formula  symmetry  method  min. Ca–1NN distance [Å]  longest Ca–neighbour distance in the first coordination sphere [Å]
monoclinic CaPb3Ge2O8  C2  HSE06 hybrid DFT  2.370  2.504